Computed values

When an interstitial H atom paired with a substitutional Te impurity at the Sb site in zinc-blende gallium(III) antimonide is calculated with DFT (r2SCAN) (remark: the host may rearrange around Te_Sb–H_i(0); at or just beyond a band edge in HSE06), the E(+2/0) - E<sub>VBM</sub> is -0.19 eV.
When a substitutional Al impurity at the Ge site in GeSi<sub>7</sub> (space group No. 215) is calculated with r²SCAN with HSE06 band edges, the E(0/−1) - E<sub>VBM</sub> is 0.05 eV and the E<sub>CBM</sub> - E(0/−1) is 0.92 eV.
We ran DFT (r2SCAN) on an interstitial Ag atom in glassy Al<sub>2</sub>SiO<sub>5</sub> (mean over sites) (remark: the same calculation in HSE06 failed its lab check; a learned potential made the glass) and found that its E(+2/+1) - E<sub>VBM</sub> is -0.42 eV, its E(+1/0) - E<sub>VBM</sub> is 3.61 eV, its E(0/−1) - E<sub>VBM</sub> is 3.32 eV and its E(+1/−1) - E<sub>VBM</sub> is 3.47 eV.
When a substitutional O impurity at the As site in lanthanum diarsenide (space group No. 14) (site 4e at 0.46 0.15 0.67) is calculated with hybrid DFT (HSE06), the E(0/−1) - E<sub>VBM</sub> is 0.01 eV and the E<sub>CBM</sub> - E(0/−1) is 0.39 eV.
When an interstitial Cu atom paired with a substitutional Mg impurity at the Al site in alpha-aluminium oxide (space group No. 167) is calculated with PBE0 (remark: Mg_Al–Cu_i can rearrange into a lower defect), the E(+1/0) - E<sub>VBM</sub> is 3.65 eV.
When a substitutional Tb impurity at the Te site in Te<sub>2</sub>SO<sub>7</sub> (space group No. 31) is calculated with hybrid DFT (HSE06) (remark: The perfect crystal gains by a distortion that a defect or a carrier set off in another calculation, so it is probably unstable at 0 K, and these numbers are for the undistorted form; 4f levels left out), the E(+1/−1) - E<sub>VBM</sub> is 0.95 eV and the E<sub>CBM</sub> - E(+1/−1) is 3.50 eV.
When interstitial Cl in amorphous WO3 (mean over sites) is calculated with hybrid DFT (HSE06) (remark: this method failed its lab check; a learned potential made the glass), the E(+1/0) - E<sub>VBM</sub> is 2.72 eV, the E<sub>CBM</sub> - E(+1/0) is 1.05 eV, the E(0/−1) - E<sub>VBM</sub> is 1.36 eV, the E<sub>CBM</sub> - E(0/−1) is 2.41 eV, the E(+1/−1) - E<sub>VBM</sub> is 2.04 eV and the E<sub>CBM</sub> - E(+1/−1) is 1.73 eV.
We ran hybrid DFT (HSE06) on a substitutional F impurity at the O site in epsilon-silver vanadium oxide (site 4i at 0.18 0 0.02) (remark: further charges may be stable) and found that its E(+1/0) - E<sub>VBM</sub> is 1.29 eV and its E<sub>CBM</sub> - E(+1/0) is 0.61 eV.
We ran hybrid DFT (HSE06) on a substitutional Li impurity at the Cd site in MgCd<sub>4</sub>S<sub>5</sub> (space group No. 160) (site 3a at 0 0 0.8) and found that its E(+1/−1) - E<sub>VBM</sub> is 0.43 eV and its E<sub>CBM</sub> - E(+1/−1) is 1.95 eV.
When a vacant Ga site in Sr<sub>3</sub>Ga<sub>3</sub>SbSi<sub>2</sub>O<sub>14</sub> (space group No. 150) is calculated with hybrid DFT (HSE06), the E(+3/+2) - E<sub>VBM</sub> is 1.17 eV, the E<sub>CBM</sub> - E(+3/+2) is 4.34 eV and the E<sub>CBM</sub> - E(+2/+1) is 3.98 eV.
When a Ga self-interstitial in chalcopyrite InGaP<sub>2</sub> (space group No. 122) is calculated with hybrid DFT (HSE06) (remark: further charges may be stable), the E(+3/+2) - E<sub>VBM</sub> is 0.29 eV, the E<sub>CBM</sub> - E(+3/+2) is 1.68 eV, the E(+2/+1) - E<sub>VBM</sub> is 0.60 eV, the E<sub>CBM</sub> - E(+2/+1) is 1.36 eV, the E(+1/0) - E<sub>VBM</sub> is 1.95 eV and the E<sub>CBM</sub> - E(+1/0) is 0.01 eV.
When antisite Al on the Te sublattice in silver aluminium telluride (space group No. 122) is calculated with DD-RSH-CAM (remark: further charges may be stable), the E(−1/−2) - E<sub>VBM</sub> is 2.35 eV and the E<sub>CBM</sub> - E(−1/−2) is 0.14 eV.
When B vacancy in BaZr(BO3)2 (space group R-3) is calculated with hybrid DFT (HSE06) (remark: further charges may be stable), the E(+2/+1) - E<sub>VBM</sub> is 1.07 eV, the E<sub>CBM</sub> - E(+2/+1) is 4.98 eV, the E(+1/−1) - E<sub>VBM</sub> is 2.19 eV, the E<sub>CBM</sub> - E(+1/−1) is 3.86 eV, the E(−1/−3) - E<sub>VBM</sub> is 2.63 eV and the E<sub>CBM</sub> - E(−1/−3) is 3.43 eV.
When a substitutional Sb impurity at the Sn site in cubic barium tin oxide (space group No. 221) is calculated with DD-RSH-CAM (remark: further charges may be stable), the E(+1/0) - E<sub>VBM</sub> is 3.70 eV and the E<sub>CBM</sub> - E(+1/0) is 0.00 eV.
We ran r²SCAN with HSE06 band edges on a substitutional Cr impurity at the Ga site in GaAlP<sub>2</sub> (space group No. 160) and found that its E(+1/0) - E<sub>VBM</sub> is 0.60 eV, its E<sub>CBM</sub> - E(+1/0) is 1.66 eV, its E(0/−1) - E<sub>VBM</sub> is 1.42 eV, its E<sub>CBM</sub> - E(0/−1) is 0.85 eV, its E(−1/−2) - E<sub>VBM</sub> is 2.16 eV and its E<sub>CBM</sub> - E(−1/−2) is 0.10 eV.
We ran DFT (r2SCAN) on an interstitial O atom paired with an interstitial H atom in diamond cubic elemental silicon (space group No. 227) and found that its E(+1/−1) - E<sub>VBM</sub> is 0.48 eV.
We ran r²SCAN+rVV10 with HSE06 band edges on antisite Pb on the Ti sublattice in Pb<sub>2</sub>Ti<sub>3</sub>O<sub>8</sub> (space group No. 12) (site 4h at 0 0.26 0.5) (remark: further charges may be stable) and found that its E(0/−2) - E<sub>VBM</sub> is 1.16 eV and its E<sub>CBM</sub> - E(0/−2) is 1.66 eV.
When a vacant La site in LBGO stillwellite (space group No. 144) is calculated with DD-RSH-CAM (remark: further charges may be stable), the E(+1/0) - E<sub>VBM</sub> is 2.58 eV, the E<sub>CBM</sub> - E(+1/0) is 5.35 eV, the E(0/−1) - E<sub>VBM</sub> is 2.82 eV, the E<sub>CBM</sub> - E(0/−1) is 5.11 eV, the E(−1/−3) - E<sub>VBM</sub> is 3.23 eV and the E<sub>CBM</sub> - E(−1/−3) is 4.70 eV.
We ran r²SCAN+rVV10 with HSE06 band edges on O on Te's site in BaTe (space group P63/mmc) and found that its E(+2/0) - E<sub>VBM</sub> is 0.17 eV and its E<sub>CBM</sub> - E(+2/0) is 1.83 eV.
We ran r²SCAN+rVV10 with HSE06 band edges on antisite In on the P sublattice in Sr<sub>3</sub>In<sub>2</sub>P<sub>4</sub> (space group No. 58) (site 4g at 0.25 0.83 0) and found that its E(+2/+1) - E<sub>VBM</sub> is 0.01 eV, its E<sub>CBM</sub> - E(+2/+1) is 1.32 eV, its E(+1/0) - E<sub>VBM</sub> is 0.40 eV, its E<sub>CBM</sub> - E(+1/0) is 0.93 eV, its E(0/−1) - E<sub>VBM</sub> is 0.73 eV and its E<sub>CBM</sub> - E(0/−1) is 0.60 eV.
We ran r²SCAN with HSE06 band edges on a vacant O site in Ca<sub>2</sub>Al<sub>2</sub>Hf<sub>2</sub>O<sub>9</sub> (space group No. 60) (site 8d at 0.01 0.23 0.93) (remark: further charges may be stable) and found that its E(+2/0) - E<sub>VBM</sub> is 3.89 eV, its E<sub>CBM</sub> - E(+2/0) is 2.96 eV, its E(0/−1) - E<sub>VBM</sub> is 6.14 eV, its E<sub>CBM</sub> - E(0/−1) is 0.70 eV, its E(−1/−2) - E<sub>VBM</sub> is 6.25 eV and its E<sub>CBM</sub> - E(−1/−2) is 0.59 eV.
We ran hybrid DFT (HSE06) on an interstitial Fe atom in cubic diamond (carbon) (remark: further charges may be stable) and found that its E(+2/+1) - E<sub>VBM</sub> is 0.07 eV, its E<sub>CBM</sub> - E(+2/+1) is 5.23 eV, its E(+1/0) - E<sub>VBM</sub> is 1.54 eV, its E<sub>CBM</sub> - E(+1/0) is 3.76 eV, its E(0/−1) - E<sub>VBM</sub> is 3.60 eV and its E<sub>CBM</sub> - E(0/−1) is 1.70 eV.
We ran hybrid DFT (HSE06) on an interstitial Zn atom in t-zirconium oxide (remark: further charges may be stable) and found that its E(+2/0) - E<sub>VBM</sub> is 5.00 eV and its E<sub>CBM</sub> - E(+2/0) is 0.72 eV.
We ran DD-RSH-CAM on a substitutional F impurity at the Te site in AgCuCdSiTe<sub>4</sub> (space group No. 82) and found that its E(+1/0) - E<sub>VBM</sub> is 1.37 eV and its E<sub>CBM</sub> - E(+1/0) is 0.01 eV.
We ran hybrid DFT (HSE06) on an O self-interstitial in Mg<sub>6</sub>TiO<sub>8</sub> (space group No. 225) and found that its E(+3/+2) - E<sub>VBM</sub> is 0.38 eV, its E<sub>CBM</sub> - E(+3/+2) is 5.09 eV, its E(+2/+1) - E<sub>VBM</sub> is 0.89 eV, its E<sub>CBM</sub> - E(+2/+1) is 4.58 eV, its E(+1/0) - E<sub>VBM</sub> is 1.22 eV and its E<sub>CBM</sub> - E(+1/0) is 4.25 eV.
We ran r²SCAN with HSE06 band edges on Cl on O's site in wolframite-type MgMoO4 (space group P2/c) (site 4g at 0.28 0.39 0.06) (remark: further charges may be stable) and found that its E(+1/0) - E<sub>VBM</sub> is 3.05 eV and its E<sub>CBM</sub> - E(+1/0) is 0.90 eV.
We ran hybrid DFT (HSE06) on Se vacancy in Ge3SeS2 (space group P21/m) and found that its E(+1/0) - E<sub>VBM</sub> is 0.06 eV and its E<sub>CBM</sub> - E(+1/0) is 0.84 eV.
When interstitial H in MgSb2O4 (space group P42/mbc) is calculated with r²SCAN with HSE06 band edges, the E(+1/−1) - E<sub>VBM</sub> is 2.69 eV and the E<sub>CBM</sub> - E(+1/−1) is 0.73 eV.
When a substitutional Mg impurity at the Cu site in sulvanite Cu<sub>3</sub>NbTe<sub>4</sub> (space group No. 215) is calculated with r²SCAN+rVV10 with HSE06 band edges (remark: further charges may be stable), the E(+1/0) - E<sub>VBM</sub> is 1.02 eV and the E<sub>CBM</sub> - E(+1/0) is 0.50 eV.
When C on P's site in MgGeP2 (space group I-42d) is calculated with hybrid DFT (HSE06), the E(0/−1) - E<sub>VBM</sub> is 0.31 eV and the E<sub>CBM</sub> - E(0/−1) is 1.80 eV.
When interstitial O in Ca3TeO6 (space group P21/c) is calculated with hybrid DFT (HSE06) (remark: further charges may be stable), the E(+2/0) - E<sub>VBM</sub> is 0.70 eV, the E<sub>CBM</sub> - E(+2/0) is 4.75 eV, the E(0/−2) - E<sub>VBM</sub> is 3.64 eV and the E<sub>CBM</sub> - E(0/−2) is 1.81 eV.
We ran r²SCAN with HSE06 band edges on an interstitial H atom in cuprous aluminum chloride (space group No. 112) and found that its E(+1/0) - E<sub>VBM</sub> is 1.20 eV, its E<sub>CBM</sub> - E(+1/0) is 3.29 eV, its E(0/−1) - E<sub>VBM</sub> is 2.21 eV and its E<sub>CBM</sub> - E(0/−1) is 2.28 eV.